Al (111) grown on Na2HgO2 (001) by r²SCAN+rVV10 (remark: this method failed a lab check: work of separation) => work of separation 1.88 J/m²
InSe (0001) [P6_3/mmc] grown on Cs2S (101) by r²SCAN+rVV10 => work of separation 0.196 J/m², shortest distance across 3.51 Å, interface dipole 1.91 eV
AgSbF6 (110) grown on Ca3PN (110) by r²SCAN+rVV10 => work of separation 1.90 J/m², shortest distance across 2.24 Å
RhTe (10-10) grown on NbO (100) by r²SCAN+rVV10 => work of separation 2.77 J/m², shortest distance across 2.61 Å, contact potential 1.34 eV
Cu2O (111) grown on Ba4Ta2O9 (0001) by r²SCAN+rVV10 => work of separation 1.50 J/m², shortest distance across 1.88 Å, interface dipole 3.16 eV
P-6m2 MoP(0001) on P63mc AlN(0001)A, fit 3 by r²SCAN+rVV10 (remark: this method failed a lab check: work of separation) => work of separation 4.05 J/m²
ZrW2 (110) grown on SiC (110) [F-43m] by r²SCAN+rVV10 (remark: this method failed a lab check: work of separation) => work of separation 4.57 J/m²
P63/mmc Pt2B(10-10) on P-1 Ca2V2O7(001) by r²SCAN+rVV10 (remark: this method failed a lab check: work of separation) => work of separation 1.43 J/m²
NiAl (110) deposited on Zr-terminated SrZrO3 (010) by r²SCAN+rVV10 (remark: this method failed a lab check: a work of adhesion's change between two substrates) => work of separation 1.29 J/m², work of adhesion (at most twice the metal's surface energy) 1.29 J/m², contact angle 111 degrees
Pmmn Cu3Al(001) on P-3m1 Ge2Sb2Te5(0001) by r²SCAN+rVV10 (remark: this method failed a lab check: work of separation) => work of separation 0.85 J/m²
VH2 (111) grown on TaO2 (100) by r²SCAN+rVV10 => work of separation 1.24 J/m², shortest distance across 1.96 Å, contact potential 0.24 eV
AlInAs2 (001) [zincblende (100)] grown on Sr2TiO4 (001) by r²SCAN+rVV10 => work of separation 0.762 J/m², shortest distance across 2.15 Å, interface dipole 2.60 eV
Re (0001) grown on HfSe3 (001) by r²SCAN+rVV10 (remark: this method failed a lab check: work of separation) => work of separation 1.64 J/m²
Sb(0001) on GaN(11−20) (wurtzite structure) by r²SCAN+rVV10 (remark: this method failed its lab check) => work of separation 0.59 J/m², work of adhesion (at most twice the metal's surface energy) 0.59 J/m², contact angle 14 degrees
Ca4Sb2O (001) grown on cubic GaN (110) by r²SCAN+rVV10 => work of separation 1.60 J/m², shortest distance across 2.30 Å, interface dipole -0.784 eV
Sr4As2O (001) grown on Sr4P2O (001) by r²SCAN+rVV10 => work of separation 1.36 J/m², shortest distance across 3.06 Å, interface dipole 0.223 eV
Fm-3m YB12(100) on Pca21 CoAsS(010) by r²SCAN+rVV10 (remark: this method failed a lab check: work of separation) => work of separation 1.82 J/m²
Pt (111) grown on Pr (0001) by r²SCAN+rVV10 => work of separation 4.60 J/m², shortest distance across 2.67 Å, contact potential 2.45 eV
VN (100) grown on CuInO2 (11-20) by r²SCAN+rVV10 (remark: this method failed a lab check: work of separation) => work of separation 1.21 J/m²
Cu2SnTe3 (101) grown on ThN (111) by r²SCAN+rVV10 => work of separation 2.15 J/m², shortest distance across 2.91 Å, contact potential 0.63 eV
hexagonal C (0001) grown on Nb (110) by r²SCAN+rVV10 => work of separation 1.55 J/m², shortest distance across 2.29 Å, contact potential -0.524 eV
TiN(001) on ZrO2(−111) (baddeleyite structure) by r²SCAN+rVV10 (remark: this method failed a lab check: a work of adhesion's change between two substrates) => work of separation 1.52 J/m², work of adhesion (at most twice the metal's surface energy) 1.52 J/m², contact angle 98.3 degrees
MgAl2Se4 (0001) grown on Ca3GeO (110) by r²SCAN+rVV10 => work of separation 0.49 J/m², shortest distance across 1.82 Å, interface dipole 0.09 eV
LaPb3 (110) grown on TiAl (101) by r²SCAN+rVV10 => work of separation 1.79 J/m², shortest distance across 2.76 Å, contact potential -1.12 eV